First-principles data

| Compound | Space group | Method | Result |
|---|---|---|---|
| CaCr4O8 | R-3m | CHGNet 0.3.0 (machine-learned potential) | volume of the conventional unit cell (hexagonal axes, Z = 3) 504.6 Å³; volume per atom 12.94 Å³ |
| In2GaAlAs4 | Amm2 | GGA-PBEsol | volume of the conventional unit cell 405.1 Å³; number of atoms in the cell 16 |
| Sr2TeI2 | R-3m | r2SCAN+D3(BJ) | volume of the conventional unit cell (hexagonal axes, Z = 3) 631.6 Å³; volume per atom 42.11 Å³ |
| Ta2VTiSi4 | Pmm2 | GGA-PBEsol | volume of the conventional unit cell 117.4 Å³; number of atoms in the cell 8 |
| LaY2Lu3O9 | Cm | GGA-PBEsol | volume of the conventional unit cell (30 atoms) 406.4 Å³ |
| Y4Sc3Mg | P-6m2 | GGA-PBEsol | volume of the conventional unit cell 218.5 Å³; number of formula units Z 1 |
| TiRuO4 | Cmmm | SevenNet-0 (machine-learned potential) | volume of the conventional unit cell 130.2 Å³; number of formula units Z 2 |
| IrRuGeSi | Pmn21 | GGA-PBEsol | volume of the conventional unit cell (8 atoms) 112.7 Å³; volume per atom 14.09 Å³ |
| Ti5C3As2 | R-3m | r²SCAN | volume of the conventional unit cell (hexagonal axes) 378.0 Å³; number of atoms in the cell 30; volume per atom 12.60 Å³ |
| CuHg2GaSe4 | I-42m | r²SCAN | volume of the conventional unit cell 407.5 Å³; number of formula units Z 2 |
| ZnZrTe | P-3m1 | r2SCAN+rVV10 | volume of the conventional unit cell 148.0 Å³; number of formula units Z 2 |
| CrAg8 | I4/mmm | r²SCAN | volume of the conventional unit cell 309.8 Å³; number of atoms in the cell 18 |